With r²SCAN+rVV10, we obtain for ZnIn (space group P63/mmc) a formation energy of 0.02 eV per atom.
With r²SCAN shifted to the HSE06 gap, we obtain for monoclinic TlH2F3 (space group C2/c) a refractive index at long wavelengths of 1.65, an electronic permittivity of 2.72, a refractive index at 589 nm of 1.68, a birefringence at long wavelengths of 0.032, a birefringence at 589 nm of 0.030 and a Abbe number of 36.
With DFT-HSE06, we obtain for Sc4CGa2 (space group I4/mmm) (on the lattice of Y4CGa2) a bulk modulus of 13 GPa.
Calculations on triclinic HgCs4P2S8 (space group P-1) with r²SCAN+rVV10 yield an electrons per atom (filled shells, Cs 5p) of 6.0, a band centre from the valence band top (filled shells, Cs 5p) of -7.49 eV, an electrons per atom (filled shells, Hg 5d) of 9.9, a band centre from the valence band top (filled shells, Hg 5d) of -6.82 eV, an electrons per atom (filled shells, P 3p) of 2.8 and an electrons per atom (filled shells, S 3p) of 4.8.
Calculations on hexagonal SnTi4C2S (space group P-6m2) with DFT-r2SCAN yield a unscreened plasma energy of free electrons of 3.18 eV, a least unscreened plasma energy over polarisations of 2.40 eV, a lowest plasmon of 20.33 eV, a sunlight absorbed by an opaque piece of 47 %, a daylight through a 10 nm film of 28 % and a width of hyperbolic range of 0.00 eV.
With PBEsol+DMFT at 600 K with a fixed double counting, we obtain for Nb4Co4Si7 (space group I4/mmm) a magnetic ions' share of the states at the poorer edge of the gap by DMFT, taken as 0 if there is no gap or a wide band sets it of 0.00 %.
With DFT-r2SCAN, we obtain for tetragonal scandium molybdenum boride ScMo2B2 (space group P4/mbm) a quadrupole coupling size (Mo) of 2.15 MHz, a highest NQR line (Mo) of 0.606 MHz, a field gradient Vzz (B) of -0.09 ×10²¹ V/m², a field gradient's asymmetry (B) of 0.89, a quadrupole coupling size (B) of 0.085 MHz and a highest NQR line (B) of 0.048 MHz.
Calculations on β-gallium sesquioxide (space group C2/m) (+1% uniaxial strain along [010]) with DFT-PBEsol yield a lowest optical phonon at the zone centre (negative if imaginary) of 105.5 cm⁻¹, a mean lattice thermal conductivity at 300 K of 15.26 W/(m K) and a mean lattice thermal conductivity at 300 K with a single isotope of each element of 15.40 W/(m K). In the lab, unstrained Ga2O3 (β, C2/m) shows a thermal conductivity of 21 W/(m K).
With r²SCAN with HSE06 band edges, we obtain for interstitial Li in hexagonal diamond Si (space group P63/mmc) (in the growth that favours it most) a formation energy with Fermi level in mid gap of 0.44 eV.
With DFT-r2SCAN, we obtain for tetragonal intermetallic MnNiGa2 (space group P4/mmm) a mean Bader basin volume (Mn) of 12.5 Å³, a mean Bader basin volume (Ni) of 12.2 Å³ and a mean Bader basin volume (Ga) of 13.5 Å³.
Calculations on skutterudite RuSb3 with DFT-r2SCAN (remark: the magnetic order is undecided) yield a largest atomic moment of 0.08 μB, a magnetisation of 0.02 T, a size of the spin polarisation at Fermi level of 3 % and a lead of parallel spins over the best other order of 0.0 meV per magnetic atom.
With r²SCAN with HSE06 band edges, we obtain for Hf on Sr's site in tetragonal SrHfO3 (space group I4/mcm) (remark: The perfect crystal gains by a distortion that a defect or a carrier set off in another calculation, so it is probably unstable at 0 K, and these numbers are for the undistorted form) a zero phonon line (hole capture at charge +1) of 4.83 eV, a relaxation energy (hole capture at charge +1) of 1.25 eV, a mean phonon energy (hole capture at charge +1) of 47 meV, an emission peak if radiative (hole capture at charge +1) of 3.58 eV and an emission width at 300 K (hole capture at charge +1) of 0.67 eV.